Computed values

* manganese tribromide in #167: DFT-r2SCAN volume of the unit cell (hexagonal axes) 634.6 Å³, number of atoms in the cell 24
* GeBi3SbS7 in #156: rev-vdW-DF2 unit cell volume 295.9 Å³, number of formula units Z 1